Simulation summary

r2SCAN run on In3AlP3Sb in R3m finished: volume of the unit cell (hexagonal axes) = 634.7 Å³, number of formula units Z = 3
r2SCAN run on Ga2AlCd3Ir6 in Cmmm, #65 finished: cell volume V (24 atoms) = 362.3 Å³
r2SCAN+rVV10 run on zinc-blende ZnTe finished: unit cell volume = 225.0 Å³, number of atoms in the cell = 8
PBEsol run on T′-phase lanthanum cuprate finished: conventional cell volume = 196.1 Å³, number of formula units Z = 2
HSE06 run on CaTiGeO5 in C2/c finished: volume of the unit cell = 387.8 Å³, number of formula units Z = 4, volume per atom = 12.12 Å³
r2SCAN run on K4H3F in I4/mmm, #139 finished: volume of the conventional unit cell (Z = 2) = 340.8 Å³, volume per atom = 21.30 Å³
r2SCAN run on Rb2Zn2AsSb in P-6m2 finished: volume of the conventional unit cell = 186.9 Å³, number of atoms in the cell = 6
PBE run on Co2Fe3La in P6/mmm, #191 finished: cell volume V = 91.62 Å³, number of atoms in the cell = 6, volume per atom = 15.27 Å³
HSE06 run on GaInCr2O6 in Pm, #6 (remark: doubtful: the cells may differ in a second way, such as a distortion that only some of them made, so their differences needn't come from the stated change) finished: cell volume V (10 atoms) = 108.2 Å³, volume per atom = 10.82 Å³
r2SCAN run on AgInCuSn in Pmn21 finished: unit-cell volume (Z = 2) = 164.0 Å³
r2SCAN+rVV10 run on PdTl2I4 in P2_1/c, #14 finished: cell volume = 496.6 Å³, number of atoms in the cell = 14, volume per atom = 35.47 Å³
HSE06+D3 run on LiYCl4 in C2/m finished: cell volume (Z = 2) = 309.6 Å³
r2SCAN+U run on GaMoO4 in I41md finished: unit-cell volume = 254.6 Å³, number of formula units Z = 4
r2SCAN run on AuCu3-type Pb3U in Pm-3m, #221 (remark: not the ground state; doubtful: the cell isn't fully relaxed) finished: volume of the conventional unit cell (Z = 1) = 107.8 Å³
r2SCAN run on Zr6ON in P-31c, #163 finished: volume of the conventional unit cell = 290.1 Å³, number of formula units Z = 2
r2SCAN run on In6NP2As3 in P3m1, #156 finished: volume of the unit cell = 303.6 Å³, number of atoms in the cell = 12, volume per atom = 25.30 Å³
r2SCAN+U+rVV10 run on MoAg2TlCl8 in P-1, #2 finished: cell volume (12 atoms) = 296.0 Å³
r2SCAN+D4 run on H2SeO2Cl2 in P1 finished: volume of the conventional unit cell (Z = 1) = 122.3 Å³, volume per atom = 17.47 Å³
SevenNet-l3i5 (machine-learned potential) run on AlMg2O4 in I4/mmm, #139 finished: unit cell volume (Z = 2) = 144.5 Å³
PBEsol run on VTi2HfO8 in P-1, #2 finished: cell volume = 128.3 Å³, number of atoms in the cell = 12
PBE+D3(BJ) run on InSbTe3 in R3m, #160 finished: volume of the conventional unit cell (hexagonal axes, 15 atoms) = 461.9 Å³, volume per atom = 30.79 Å³
r2SCAN run on LiSi2BO6 in P21 finished: conventional cell volume = 451.2 Å³, number of formula units Z = 4, volume per atom = 11.28 Å³
r2SCAN+rVV10 run on Cr2GeTe3 in P2_1/m, #11 finished: volume of the unit cell (72 atoms) = 1775 Å³, volume per atom = 24.65 Å³
MACE-MPA-0 (machine-learned potential) run on CuAgAsO4 in I-4, #82 finished: unit cell volume = 203.3 Å³, number of formula units Z = 2